Calculated properties

Sr2Al3Si4 in Cmce was studied in DFT (r2SCAN), where its distance between the nearest aluminum and silicon atoms equals 2.50 Å and its distance between the nearest strontium and silicon atoms equals 3.13 Å.

Within DFT (r2SCAN), CsNbB2O6 in Pmn2_1 (remark: signs depend on the cell's orientation) is found to have a second-harmonic generation coefficient d33 of 1.31 pm/V, a second-harmonic generation coefficient d31 of -0.42 pm/V and a second-harmonic generation coefficient d32 of -0.06 pm/V.

ordered In1.5Al0.5AsBi in P3m1 was studied in PET-OMat-S (machine-learned potential), where its lowest zone-centre optic mode frequency (negative when imaginary) equals 20.28 cm^-1.

Within DFT (PBEsol), ZrTa3Ga2 in Fmm2 is found to have a near-Fermi-level density of states (DOS, window half-width ≈ 0.2 eV) of 0.497 states/eV per atom.

Within DFT (r2SCAN), Sr2Pt3AuSn4 in P-4m2 is found to have a DOS at E_F with SOC of 0.40 per eV per atom.

Within r2SCAN+SOC, YTiSb in P4/nmm is found to have a V/N of 23.3 Å3/atom.

Ca3TeS2 in Immm was studied in r2SCAN+rVV10, where its E_hull equals 65 meV per atom, its crystal binding energy relative to isolated atoms equals 4.78 eV atom⁻¹, its density equals 3.34 g/cm³ and its formation energy E_f calculated with spin–orbit coupling (SOC) equals -2.231 eV atom⁻¹.

Within DFT (r2SCAN), RuH3 in Pm-3m is found to have an elastic modulus C44 of 70.20 GPa, a polycrystalline Poisson's ratio ν (Hill average) of 0.303, a polycrystalline longitudinal elastic wave velocity v_l of 7.062 km s⁻¹, an aggregate shear-wave velocity V_S of 3.756 km s⁻¹ and a Debye temperature (elastic) of 706.9 K.